{"formula": "K2NiF4-type Ca2GeO4", "sg": "I4/mmm", "case": "electrons", "xc": "HSE06 + spin-orbit coupling", "thermopower S with 1e+18 carriers/cm³ at 300 K [uV/K]": -384, "thermopower S with 1e+19 carriers/cm³ at 300 K [uV/K]": -195, "thermopower S with 1e+20 carriers/cm³ at 300 K [uV/K]": -60}